Computed values

[rVV10] orthorhombic As2Si: unit cell volume = 576.6 Å³, number of atoms in the cell = 24
[SCAN+rVV10] hexagonal STe (P6_3/mmc): unit cell volume (4 atoms) = 89.68 Å³
[PET-MAD-S 1.6 (machine-learned potential)] Ti4GaGe (P-6m2): unit cell volume = 94.86 Å³, number of atoms in the cell = 6
[r²SCAN] Ca3SbN (R-3m): unit cell volume (hexagonal axes, 45 atoms) = 1062 Å³
[r²SCAN] orthorhombic intermetallic Cs3Pt2Au2Ga (Pmmn): unit cell volume = 518.1 Å³, number of atoms in the cell = 16
[SevenNet-l3i5 (machine-learned potential)] Hf3Pt (Pm-3n): unit cell volume (Z = 2) = 156.4 Å³
[GGA-PBEsol] monoclinic As3BiSe4Zr4 (Cm): unit cell volume = 500.6 Å³, number of formula units Z = 2, volume per atom = 20.86 Å³
[optPBE-vdW] rock-salt CaO (Fm-3m): unit cell volume = 113.2 Å³, number of atoms in the cell = 8
[RPBE] orthorhombic Al3As2GaP2 (Fmm2): unit cell volume = 729.6 Å³, number of atoms in the cell = 32
[HSE] SnNi4S4 (I-42m): unit cell volume = 293.7 Å³, number of atoms in the cell = 18
[r2SCAN+rVV10] monoclinic intermetallic Zr2CuGa3 (Cm): unit cell volume = 199.8 Å³, number of formula units Z = 2, volume per atom = 16.65 Å³
[HSEsol] hexagonal potassium sulfide (K2S2) (P-62m): unit cell volume (Z = 3) = 354.8 Å³
[r2SCAN+rVV10] triclinic Br2Ca6O12 (P-1): unit cell volume = 286.2 Å³, number of formula units Z = 1, volume per atom = 14.31 Å³
[HSE] orthorhombic CNTi4 (Cmmm): unit cell volume (Z = 2) = 149.6 Å³
[r2SCAN+rVV10] NaCuPuTeSe2 (P21/m): unit cell volume (Z = 2) = 309.1 Å³
[GGA-PBEsol] rhombohedral BaBi4Hf2Pd4Sr (R3m): unit cell volume (hexagonal axes, 36 atoms) = 925.7 Å³, volume per atom = 25.71 Å³
[GGA-PBEsol] orthorhombic Cd4PbSeTe4 (Fmmm): unit cell volume = 1090 Å³, number of atoms in the cell = 40
[r2SCAN+rVV10] orthorhombic iron arsenide (FeAs2) (Pnnm): unit cell volume (Z = 2) = 90.24 Å³
[MACE-MPA-0 (machine-learned potential)] monoclinic vanadium tin oxide (VSn2O6) (C2/m): unit cell volume (Z = 2) = 222.2 Å³
[SCAN] cubic intermetallic VCr3 (Fm-3m): unit cell volume (Z = 4) = 184.2 Å³, volume per atom = 11.51 Å³
[r²SCAN] HfAu6Zn (C2/m): unit cell volume = 277.6 Å³, number of formula units Z = 2, volume per atom = 17.35 Å³
[rigid-ion Morse (force field)] post-perovskite MgGeO3 (Cmcm): unit cell volume = 187.9 Å³, number of formula units Z = 4
[r²SCAN] HfTi3Bi (C2/m): unit cell volume = 404.2 Å³, number of formula units Z = 4
[r²SCAN] cubic intermetallic NiCuZnGa (F-43m): unit cell volume (Z = 4) = 195.2 Å³